Simulation summary

compound & symmetry & case & functional & remark & result \\
\hline
barium dititanate & Pnma & conduction-band electrons & HSE06 + spin-orbit coupling & - & S (300 K, doping 1e+18 cm⁻³) -606 μV K⁻¹; S (300 K, doping 1e+19 cm⁻³) -408 μV K⁻¹; S (300 K, doping 1e+20 cm⁻³) -217 μV K⁻¹ \\
Fe$_3$Zn in contact with a-ZrO$_2$ & - & - & DFT (r2SCAN) & a learned potential made the glass & Φ$_m$ of the separated electrode 4.124 eV; rigid work of separation 1.494 J/m^2 \\
HfPdNi2Si4 & Pm & - & DFT-PBEsol & - & reflectance at 589 nm 53.72 %; index of refraction at 589 nm 3.223; extinction coefficient at 589 nm 3.166; index of refraction at 193 nm 1.780; extinction coefficient at 193 nm 2.428 \\
ScPd$_8$Cu$_2$ intermetallic & C2/m & - & DFT (r2SCAN) & - & Cu quadrupolar coupling constant C$_Q$ (absolute value) 3.22 MHz; highest nuclear quadrupole resonance frequency of copper 1.72 MHz \\
C$_{15}$H$_{14}$BrCuN$_3$O$_2$ & P$\bar{1}$ & - & r²SCAN+rVV10 & - & ⟨q$_{Bader}$⟩(N) -1.31 e; ⟨q$_{Bader}$⟩(H) 0.10 e; ⟨q$_{Bader}$⟩(Cu) 1.04 e; ⟨q$_{Bader}$⟩(C) 0.30 e; ⟨q$_{Bader}$⟩(O) -1.23 e; ⟨q$_{Bader}$⟩(Br) -0.60 e \\
Ti$_{15}$Ga$_5$Sn$_4$ intermetallic & Cmcm & - & DFT (r2SCAN) & - & average volume per atom 17.6 Å³/atom \\
Ba2SrAl2As4 & C2/m & - & r²SCAN+rVV10 & - & m$_e$* 0.33 m0 \\
magnesium selenate & Cmcm & conduction-band electrons & r²SCAN + spin-orbit coupling & - & S (600 K, doping 1e+18 cm⁻³) -502 μV K⁻¹; S (600 K, doping 1e+19 cm⁻³) -306 μV K⁻¹; S (600 K, doping 1e+20 cm⁻³) -131 μV K⁻¹ \\
Ag2HgSnTe3S & P1 & - & r²SCAN+rVV10 & - & bulk modulus B$_0$ 25 GPa \\
Nb2Au & P4/nmm & - & DFT (r2SCAN) & - & N(E$_F$) including spin-orbit coupling 0.78 per eV per atom \\
Ba$_2$La$_4$CuPtO$_{10}$ & Cmmm & - & DFT (r2SCAN) & - & Pugh's ratio B/G 2.34; v$_l$ 5.12 km/s; shear wave velocity 2.67 km/s; Debye-averaged speed of sound 2.99 km/s; T$_D$ 357 K; κ$_L$,min 0.94 W/mK \\
sodium terbium indium chloride NaTbIn$_2$Cl$_6$ & P2$_1$/c & - & r²SCAN+rVV10 & - & In quadrupolar coupling constant C$_Q$ (absolute value) 24.9 MHz; highest nuclear quadrupole resonance frequency of indium 4.15 MHz \\
tantalum niobium telluride TaNb$_3$Te$_8$ & P$\bar{6}$m2 & - & r²SCAN+rVV10 & - & volume scaling exponent of the magnetic moment 2.52; hydrostatic bulk modulus 25.5 GPa \\
antiperovskite Y$_3$SnC & - & - & DFT (r2SCAN) & - & formation energy -0.83 eV per atom \\
calcium scandium niobium oxide Ca$_2$ScNbO$_6$ & C2/m & - & DFT (r2SCAN) & - & stiffness matrix element C$_{44}$ 93.6 GPa; stiffness matrix element C$_{55}$ 101 GPa; stiffness matrix element C$_{66}$ 79.7 GPa; stiffness matrix element C$_{15}$ -0.4 GPa; stiffness matrix element C$_{25}$ -17.2 GPa; stiffness matrix element C$_{35}$ -21.8 GPa \\
zinc tin selenide Zn$_2$SnSe$_4$ & I$\bar{4}$ & interstitial H atom, in the growth limit that most favours this defect & r²SCAN+rVV10 with HSE06 band edges & - & E$_f$(q = +1, E$_F$ = E$_{VBM}$) 0.35 eV; E$_f$(q = -1, E$_F$ = E$_{VBM}$) 3.42 eV \\